When La6Mg23P (#225) is calculated with r²SCAN, the reflectance (450 nm) is 56 %, the reflectance (550 nm) is 68 %, the reflectance (633 nm) is 71 % and the reflectance (650 nm) is 71 %.
We ran r²SCAN on Na4WO2N2 (#2) and found that its nearest neighbours (W–N) is 1.81 Å, its nearest neighbours (W–O) is 1.87 Å, its nearest neighbours (Na–O) is 2.29 Å and its nearest neighbours (Na–N) is 2.38 Å.